{"formula": "ReO3-type ferric fluoride", "sg": "#221", "xc": "PBE+U", "cell volume (Z = 1) [Å³]": 58.81}
{"formula": "SiGe3", "sg": "#44", "xc": "GFN1-xTB (tight binding)", "cell volume [Å³]": 379.8, "number of formula units Z": 4}
{"formula": "Cd3MgTe4", "sg": "#215", "xc": "HSE", "unit cell volume [Å³]": 279.1, "number of formula units Z": 1, "volume per atom [Å³]": 34.89}
{"formula": "Cd2BaCs2S4", "sg": "#12", "xc": "r²SCAN+rVV10", "cell volume V [Å³]": 566.5, "number of atoms in the cell": 18}
{"formula": "Al3P2Sb", "sg": "P3m1", "xc": "r²SCAN", "unit cell volume (6 atoms) [Å³]": 139.5}
{"formula": "C15 Ni2Sc", "xc": "LAK", "unit cell volume (Z = 8) [Å³]": 335.3}
{"formula": "Sn6SiO8", "sg": "#186", "xc": "r²SCAN", "cell volume [Å³]": 549.9, "number of formula units Z": 2}
{"formula": "Bi2Cs3I6Br3", "sg": "#164", "xc": "r²SCAN+rVV10", "conventional cell volume (Z = 1) [Å³]": 609.7, "volume per atom [Å³]": 43.55}
{"formula": "NbHfP", "sg": "#189", "xc": "PET-MAD-S 1.6 (machine-learned potential)", "volume of the unit cell [Å³]": 150.4, "number of atoms in the cell": 9, "volume per atom [Å³]": 16.71}
{"formula": "ordered Cd0.5Zn0.5O", "sg": "#156", "xc": "GGA-PBEsol", "volume of the unit cell (4 atoms) [Å³]": 55.77}
{"formula": "Mg2Pd5Ag3Au2", "sg": "Cm", "xc": "TM", "unit cell volume (24 atoms) [Å³]": 379.2}
{"formula": "ZnLiC12", "sg": "#191", "xc": "GGA-PBE", "volume of the unit cell (14 atoms) [Å³]": 188.5}
{"formula": "Zn2Pt4HfMg", "sg": "#123", "xc": "r²SCAN", "unit cell volume [Å³]": 124.5, "number of atoms in the cell": 8, "volume per atom [Å³]": 15.56}
{"formula": "H3OCl3", "sg": "#160", "xc": "r²SCAN+rVV10", "volume of the conventional unit cell (hexagonal axes) [Å³]": 458.4, "number of formula units Z": 3}
{"formula": "ordered Sn0.25Ge0.5Si0.25O2", "sg": "#2", "xc": "rigid-ion Morse (force field)", "unit cell volume [Å³]": 116.7, "number of atoms in the cell": 12, "volume per atom [Å³]": 9.726}
{"formula": "ordered CdSe0.5Te0.5", "sg": "#156", "xc": "Stillinger-Weber (force field)", "cell volume V (4 atoms) [Å³]": 122.9}
{"formula": "dibismuth tritelluride (Bi2Te3)", "sg": "#44", "xc": "CHGNet 0.3.0 (machine-learned potential)", "remark": "doubtful: it relaxed to a cell whose proportions differ from the given one's by over 8%", "volume of the unit cell [Å³]": 373.1, "number of atoms in the cell": 10}
{"formula": "CsBeVS3", "sg": "Cmcm", "xc": "r²SCAN", "unit cell volume (Z = 4) [Å³]": 530.6}
{"formula": "Be3Al2Si6O18", "sg": "P6/mcc", "xc": "LAK", "cell volume (58 atoms) [Å³]": 678.0}
{"formula": "half-Heusler NiHfSi", "xc": "GGA-PBEsol", "volume of the unit cell (12 atoms) [Å³]": 188.6, "volume per atom [Å³]": 15.71}
{"formula": "HgZn3Se4", "sg": "R3m", "xc": "CAM-B3LYP", "volume of the unit cell (hexagonal axes) [Å³]": 592.8, "number of formula units Z": 3}
{"formula": "PdScP", "sg": "#62", "xc": "r²SCAN", "unit cell volume [Å³]": 189.2, "number of formula units Z": 4, "volume per atom [Å³]": 15.77}
{"formula": "Ta2ScLuO8", "sg": "#3", "xc": "r²SCAN", "unit-cell volume (12 atoms) [Å³]": 144.4}
{"formula": "AlPtLi2", "sg": "#216", "xc": "r²SCAN", "volume of the unit cell [Å³]": 219.4, "number of formula units Z": 4}
{"formula": "xenon (Xe)", "sg": "#229", "xc": "DFT-LDA", "unit cell volume (2 atoms) [Å³]": 102.7, "volume per atom [Å³]": 51.34}
{"formula": "PtBaP", "sg": "#198", "xc": "GGA-PBEsol", "volume of the unit cell [Å³]": 277.7, "number of atoms in the cell": 12}
{"formula": "AlAu", "sg": "#11", "xc": "r²SCAN", "cell volume [Å³]": 136.8, "number of atoms in the cell": 8}
{"formula": "Tm3O4Br", "sg": "#63", "xc": "GGA-PBE", "cell volume [Å³]": 534.7, "number of atoms in the cell": 32}
{"formula": "MgCaPH", "sg": "#129", "xc": "HSE", "unit cell volume (Z = 2) [Å³]": 139.8}
{"formula": "Cu2Y2Li2P3", "sg": "#164", "xc": "r²SCAN", "volume of the unit cell [Å³]": 148.8, "number of atoms in the cell": 9, "volume per atom [Å³]": 16.53}
{"formula": "LuZnAsO", "sg": "R-3m", "xc": "HSE", "conventional cell volume (hexagonal axes, 24 atoms) [Å³]": 406.6}
{"formula": "IrW5C4", "sg": "#166", "xc": "r²SCAN", "volume of the conventional unit cell (hexagonal axes, Z = 6) [Å³]": 683.4}